DFT results

Q: What does r2SCAN meta-GGA give for S on Si's site next to S on Si's site in diamond cubic Si (Fd-3m)?
A: The trap level Et − Ev (2+/+) is 0.44 eV and the trap level Et − Ev (+/0) is 0.68 eV.

Task: estimate the r2SCAN meta-GGA result for TaNi4Ga (C2/m).
Answer: unsigned quadrupole coupling constant (QCC) of Ga 12.6 MHz and Ga NQR frequency ν_NQR (highest line) 6.35 MHz

Task: estimate the r2SCAN meta-GGA result for CuGa2AsSe2 (I-4m2).
Answer: shear elastic modulus 36.0 GPa, elastic modulus (E) 92.2 GPa, ν 0.28, density 5.45 g/cm^3, bulk modulus of elasticity 70.1 GPa and universal anisotropic index 0.62

Task: estimate the r2SCAN with HSE06 band edges result for NiSi2 on Si(110), with segregated Cl (remark: this method failed its lab check).
Answer: Ec − EF at the interface 0.27 eV and EF − Ev at the interface 0.85 eV

Q: What does r2SCAN meta-GGA give for Mg2HgCdS4 (I-42m)?
A: The κph,a (300 K, r2SCAN BTE) is 4.84 W m-1 K-1, the κph(300 K) parallel to b from the Peierls–Boltzmann equation at the r²SCAN level is 4.84 W m-1 K-1, the lattice thermal conductivity κL in the c direction at room temperature from the phonon BTE with the r2SCAN functional is 2.16 W m-1 K-1, the κ-weighted median phonon MFP (r2SCAN, BTE, 300 K) is 17.0 nm, the isotopically pure average lattice thermal conductivity at room temperature (r2SCAN, BTE) is 4.01 W m-1 K-1 and the four-phonon contribution to the total scattering rate of heat-carrying phonons at room temperature (BTE, r2SCAN) is 22.9 %.

Q: What does r2SCAN meta-GGA give for Mg14ZnAl (Amm2)?
A: The cell volume per atom is 21.5 Å^3/atom.

Q: What does r2SCAN+U give for Ni2Ge3O8 (C2/m)?
A: The rms displacement u_rms of Ni along [100] at T = 298 K is 0.066 Å, the √⟨u_b²⟩ of Ni at 298 K is 0.061 Å, the rms vibrational amplitude of nickel in the c direction at 298 K is 0.072 Å, the rms displacement u_rms of Ge along [100] at T = 298 K is 0.067 Å, the √⟨u_b²⟩ of Ge at 298 K is 0.053 Å and the rms vibrational amplitude of germanium in the c direction at 298 K is 0.054 Å.

Task: estimate the r2SCAN meta-GGA result for Ta3Cr3N (Fd-3m).
Answer: magnitude of ms(Cr) with SOC 0.72 μB and total spin magnetic moment with spin-orbit coupling 0.72 μB per formula unit

Task: estimate the r2SCAN+rVV10 result for Ba2AlCrTe5 (Cmc2_1).
Answer: electron effective mass along a 0.46 mₑ and electron effective mass along the c axis 0.77 mₑ

Task: estimate the r2SCAN+rVV10 result for C9H19B10N (P-1).
Answer: mh* at 6° from [101] 5.7 mₑ, hole effective mass at 5° from the normal to the ac plane 13 mₑ and m* of holes at 25° from the normal to (100) 34 mₑ

Q: What does r2SCAN meta-GGA give for Sm2BiTe (R-3m)?
A: The r2SCAN resistivity of a square wire of width 8 nm at room temperature is 55.1 μΩ cm.

Task: estimate the r2SCAN meta-GGA result for Mg2AgSn (P4/mmm).
Answer: calculated Eg (with SOC) 0.00 eV